{"formula": "LaMg2Au2Sn2", "sg": "R-3m, rhombohedral", "xc": "r2SCAN", "calculated band gap with SOC [eV]": 0.00}
{"formula": "Ca3Mg7Au4", "sg": "C2/m", "xc": "r2SCAN", "calculated band gap with SOC [eV]": 0.00}
{"formula": "BaPt2GeSb", "sg": "P21/m, monoclinic", "xc": "r2SCAN", "calculated band gap with SOC [eV]": 0.00}
{"formula": "MgAu5Ga", "sg": "P4/mmm", "xc": "r2SCAN", "calculated band gap with SOC [eV]": 0.00}
{"formula": "AcThTe6", "sg": "Amm2, orthorhombic", "xc": "r2SCAN+rVV10", "calculated band gap with SOC [eV]": 0.00}
{"formula": "RhPd2Pt5", "sg": "Fmmm, orthorhombic", "xc": "r2SCAN", "calculated band gap with SOC [eV]": 0.00}
{"formula": "Ca3PdAu3", "sg": "C2/m", "xc": "r2SCAN", "calculated band gap with SOC [eV]": 0.00}
{"formula": "BiTaS4", "sg": "C2/m, monoclinic", "xc": "HSE06", "calculated band gap with SOC [eV]": 0.00}